NaF₃ (sodium fluoride) in R3̄m, #166, (112̄0) slab
functional: r²SCAN
surface energy σ: 0.3 J/m²

La₄Bi₂S₉ (lanthanum bismuth sulfide) in Pnma, #62, (100) slab
functional: r2SCAN+rVV10
surface energy σ: 0.7 J/m²

InSn₂S₄ (indium tin sulfide) in R3̄m, #166, (0001) slab
functional: r2SCAN+rVV10
surface energy σ: 0.2 J/m²

rock-salt titanium nitride in Fm3̄m, #225, (100) slab
functional: r²SCAN
surface energy σ: 1.5 J/m²

CuAl2-type dimanganese boride, (103) slab
functional: r²SCAN
surface energy σ: 2.8 J/m²

Zn₄Si₁₀O₂₃F₂ in C2, #5, (100) slab
functional: r²SCAN
surface energy σ: 1.0 J/m²

ZrCoSn intermetallic in P6̄2m, #189, (112̄1) slab
functional: r²SCAN
surface energy σ: 1.5 J/m²

Zn₂SnS₄ (zinc tin sulfide) in I4̄, #82, (110) slab
functional: r²SCAN
surface energy σ: 0.8 J/m²

Pt₂NiCu₃ intermetallic in I4₁/amd, #141, (001) slab, slab thickness = 22.0 Å
functional: GGA-PBEsol
surface energy σ: 2.1 J/m²

SrSnS₂ (strontium tin sulfide) in P2₁/c, #14, (100) slab, terminated by S over Sn and S
functional: r2SCAN+rVV10
surface energy σ: 0.5 J/m²

CdZnSe2 in R3m, (11-20) surface, 4.1 Å film
functional: r²SCAN
surface energy σ: 0.3 J/m²

NaCuMnSe₂ (sodium copper manganese selenide) in P3m1, #156, (0001) slab
functional: r²SCAN
remark: may be polar
surface energy σ: 0.5 J/m²